First-principles data

| Compound | Symmetry | Method | Remark | Result |
|---|---|---|---|---|
| C15 Fe2Sc | - | r²SCAN | - | unit cell volume 348.7 Å³; number of atoms in the cell 24 |
| SnAu2MgBa | F222 | SG4 | - | unit cell volume (20 atoms) 495.1 Å³ |
| Ga4Rb4SiBr12 | P1 | r²SCAN+rVV10 | - | unit cell volume (21 atoms) 730.6 Å³ |
| Al2La10N5 | P4/mmm | GGA-PBEsol | - | unit cell volume 399.0 Å³; number of formula units Z 1 |
| Zn3RhSb3 | Pm | r²SCAN+rVV10 | - | unit cell volume 1466 Å³; number of atoms in the cell 70 |
| lithium iodate | P6_3 | MACE-MPA-0 (machine-learned potential) | - | unit cell volume 138.7 Å³; number of formula units Z 2; volume per atom 13.87 Å³ |
| LiZn2FeS4 | Pmc21 | r²SCAN | - | unit cell volume (Z = 4) 630.4 Å³; volume per atom 19.70 Å³ |
| Sn2Mg | R-3m | r²SCAN | - | unit cell volume (hexagonal axes, Z = 3) 248.8 Å³; volume per atom 27.64 Å³ |
| InBeCd2MgLiS6 | P2/m | r²SCAN+rVV10 | - | unit cell volume (Z = 2) 531.4 Å³ |
| Zn8Fe4SbO4(PO4)7 | P1 | r²SCANh | - | unit cell volume (52 atoms) 638.6 Å³ |
| Zn7CdTe8 | P3m1 | r²SCAN+D3(BJ) | - | unit cell volume (16 atoms) 461.3 Å³; volume per atom 28.83 Å³ |
| Bi2Sb2S3Se3 | Pmc2_1 | SevenNet-0+D3(BJ) (machine-learned potential) | - | unit cell volume 496.9 Å³; number of formula units Z 2 |
| MgZnSn2P3Sb | P1 | r²SCAN | - | unit cell volume (8 atoms) 206.7 Å³ |
| GeSi3H4 | Pm | r²SCAN | - | unit cell volume (8 atoms) 141.0 Å³ |
| SnGaCaH | P3m1 | PET-OMAD-S (machine-learned potential) | - | unit cell volume (4 atoms) 77.90 Å³ |
| AlScY4N6 | C2/m | r²SCAN | - | unit cell volume (24 atoms) 316.7 Å³ |
| NiMoF6 | R-3 | r²SCAN+U | - | unit cell volume (hexagonal axes, 24 atoms) 309.4 Å³; volume per atom 12.89 Å³ |
| CaY2AlO | P4/mmm | HSE12s | - | unit cell volume (5 atoms) 106.1 Å³ |
| PdNiHf10 | C2/m | SevenNet-0 (machine-learned potential) | doubtful: it relaxed to a cell whose proportions differ from the given one's by over 8% | unit cell volume (Z = 2) 496.5 Å³; volume per atom 20.69 Å³ |
| AlTlLi2Se2S2 | C2 | r²SCAN | - | unit cell volume (Z = 2) 370.5 Å³ |
| SnPbLa2O6 | P4/mmm | GGA-PBEsol | - | unit cell volume 152.1 Å³; number of formula units Z 1 |
| RbCoFe2Br8 | P1 | r²SCAN+U+rVV10 | - | unit cell volume (12 atoms) 371.0 Å³; volume per atom 30.92 Å³ |
| Cd2SSe | P-4m2 | PBE+D3(BJ) | - | unit cell volume 107.4 Å³; number of formula units Z 1 |
| GeH4 | P212121 | rev-vdW-DF2 | doubtful: two programs disagree under rev-vdW-DF2 | unit cell volume (20 atoms) 273.6 Å³ |
| SnNb3Ti4 | Im-3m | r²SCAN | - | unit cell volume (Z = 2) 284.8 Å³; volume per atom 17.80 Å³ |
| V5Bi4Sb5 | P4/n | GGA-PBE | - | unit cell volume (Z = 2) 610.7 Å³ |
| calcium ferrite-type magnesium aluminium oxide | - | r²SCAN | - | unit cell volume (28 atoms) 239.4 Å³ |
| TaBiBa2O6 | P4/mmm | GGA-PBE | - | unit cell volume (10 atoms) 162.4 Å³ |
| Bi2CoFeCa | I-4m2 | GGA-PBE | - | unit cell volume 230.7 Å³; number of formula units Z 2 |
| NiCo2Cl5Br | Cm | rev-vdW-DF2 | - | unit cell volume 368.5 Å³; number of formula units Z 2; volume per atom 20.47 Å³ |
| HoDyK2Se4 | P2/m | r²SCAN+rVV10 | - | unit cell volume 225.9 Å³; number of atoms in the cell 8 |
| A15 IrNb3 | - | LAK | - | unit cell volume 141.1 Å³; number of atoms in the cell 8; volume per atom 17.64 Å³ |